compound	space group	system	method	r2SCAN-based isotropic Migdal–Eliashberg critical temperature corrected for spin-orbit interaction where applicable [K]
V4BP3	P63/mmc	spin-orbit: if heavy	isotropic Eliashberg theory in r2SCAN	0.0